Ir1 Nb1 Ti2 [Ama2] by DFT-r2SCAN -> unit cell volume 256.7 Å³, number of formula units Z 4, volume per atom 16.04 Å³
Mg3Zn4Cd2Se9 [Cm] by DFT-r2SCAN -> unit cell volume (Z = 2) 904.6 Å³
Zr3RhFe2Al3 [P-62m] by DFT-HSE06 -> unit cell volume 144.0 Å³, number of formula units Z 1, volume per atom 15.99 Å³
Ge3 Si1 [P3m1] by DFT-PBE -> unit cell volume 91.81 Å³, number of formula units Z 1